Simulation summary

- α-MnS in #225: Boltzmann equation in r²SCAN (remark: without scattering by spins) κL anisotropy (max/min) at 300 K from the r²SCAN phonon BTE 1.00, lowest principal lattice thermal conductivity at 300 K from the phonon Boltzmann equation with r2SCAN force constants 5.88 W m⁻¹ K⁻¹, average lattice thermal conductivity at 300 K (r2SCAN) 5.88 W m⁻¹ K⁻¹
- CrRh₃O₆ in #7: Boltzmann equation in r²SCAN (remark: without scattering by spins) κL anisotropy (max/min) at 300 K from the r²SCAN phonon BTE 1.20, lowest principal lattice thermal conductivity at 300 K from the phonon Boltzmann equation with r2SCAN force constants 34.96 W m⁻¹ K⁻¹, average lattice thermal conductivity at 300 K (r2SCAN) 39.2 W m⁻¹ K⁻¹